DFT results

intermetallic PtPd$_{2}$ (space group P$\bar{3}$m1), (0001) in-plane biaxial strain of +3%; PBEsol+DMFT; coefficient of the T-linear term in the electronic heat capacity 12.279 mJ/(mol K²)
Y2MgRh4P3 (space group P-4m2); r²SCAN; distance to the convex hull 56 meV per atom; atomisation energy per atom 5.31 eV atom⁻¹; N(E$_{F}$) 0.36 per eV per atom; band value of the electronic specific heat coefficient 8.5 mJ/(mol K²); crystal density 7.17 g/cm³
Co$_{2}$GeSi (space group P2$_{1}$); r²SCAN; distance to the convex hull 70 meV per atom; atomisation energy per atom 4.72 eV atom⁻¹; N(E$_{F}$) 0.19 per eV per atom; band value of the electronic specific heat coefficient 1.76 mJ/(mol K²); crystal density 8.06 g/cm³
iron zirconium fluoride (FeZr$_{3}$F$_{15}$) (space group R$\bar{3}$c); r2SCAN+U; heat capacity C$_{v}$ at 50 K 51 J/(mol K); heat capacity C$_{v}$ at 100 K 165 J/(mol K); heat capacity C$_{v}$ at 200 K 323 J/(mol K); heat capacity C$_{v}$ at 298 K 391 J/(mol K); heat capacity C$_{v}$ at 600 K 450 J/(mol K); heat capacity C$_{v}$ at 1000 K 466 J/(mol K)
intermetallic UAuGa (space group P6$_{3}$/mmc); r²SCAN; distance to the convex hull 0.0 meV per atom; atomisation energy per atom 4.37 eV atom⁻¹; N(E$_{F}$) 0.47 per eV per atom; band value of the electronic specific heat coefficient 3.30 mJ/(mol K²); crystal density 14.13 g/cm³; formation enthalpy with spin-orbit coupling -0.472 eV atom⁻¹
Al$_{5}$Co$_{2}$IrNiRu (space group Amm2); PBEsol+DMFT; coefficient of the T-linear term in the electronic heat capacity 14.54 mJ/(mol K²)
lanthanum nickel ruthenium germanide (La$_{2}$Ni$_{3}$RuGe$_{4}$) (space group P$\bar{4}$m2); r²SCAN; distance to the convex hull 5 meV per atom; atomisation energy per atom 5.07 eV atom⁻¹; N(E$_{F}$) 0.43 per eV per atom; band value of the electronic specific heat coefficient 10.1 mJ/(mol K²); crystal density 8.09 g/cm³
ZrPd3 (space group I4/mmm), (100) surface, 4.0 Å film; PBEsol+DMFT; coefficient of the T-linear term in the electronic heat capacity 5.340 mJ/(mol K²)
amorphous Fe70Si20P5Zr5; r²SCAN (remark: a learned potential made the glass); phonon contribution to the entropy at 300 K 3.32 k_B per atom; zero-point energy per atom 41.4 meV per atom
barium strontium boride (Ba$_{3}$SrB$_{24}$) (space group P4/mmm); r²SCAN; distance to the convex hull 2 meV per atom; atomisation energy per atom 6.10 eV atom⁻¹; N(E$_{F}$) 0.01 per eV per atom; band value of the electronic specific heat coefficient 0.6 mJ/(mol K²); crystal density 4.11 g/cm³
intermetallic Ba$_{3}$Sr$_{2}$Ag$_{3}$ (space group Cmcm); r²SCAN; distance to the convex hull 40 meV per atom; atomisation energy per atom 2.46 eV atom⁻¹; N(E$_{F}$) 0.76 per eV per atom; band value of the electronic specific heat coefficient 14.32 mJ/(mol K²); crystal density 4.72 g/cm³
titanium gallium carbide (Ti$_{3}$GaC) (space group Pm$\bar{3}$m); PBEsol+DMFT; coefficient of the T-linear term in the electronic heat capacity 8.495 mJ/(mol K²)